{"compound": "TaAuBe", "space_group": "Pnma", "method": "r2SCAN meta-GGA", "volume of the unit cell [Å³]": 168.6, "number of atoms in the cell": 12}